First-principles data

| Formula | Space group | Functional | Remark | Result |
|---|---|---|---|---|
| Ba3IrIn3 | C2/m | r2SCAN | - | unit cell volume 966.6 Å³; number of formula units Z 4 |
| LuB | Fm-3m, #225 | r2SCAN | - | cell volume (Z = 4) 137.1 Å³ |
| Ca3AuN | Pm-3m | PBEsol | - | cell volume V (5 atoms) 108.4 Å³ |
| Mg3O2Se | P-3m1, #164 | revTPSS | - | cell volume (Z = 1) 77.25 Å³; volume per atom 12.87 Å³ |
| sodium aluminum tungstate (NaAlW2O8) | P-3m1, #164 | r2SCAN | - | cell volume (12 atoms) 167.4 Å³; volume per atom 13.95 Å³ |
| ZrNbCN | R3m, #160 | PET-OMAD-S (machine-learned potential) | - | unit-cell volume (hexagonal axes, Z = 3) 137.6 Å³ |
| K2LiAs | R3m | optB88-vdW | doubtful: it relaxed to a cell whose proportions differ from the given one's by over 8% | conventional cell volume (hexagonal axes) 346.2 Å³; number of atoms in the cell 12 |
| Lu2Te3 | Fddd | r2SCAN+rVV10 | - | unit cell volume 2601 Å³; number of formula units Z 16; volume per atom 32.51 Å³ |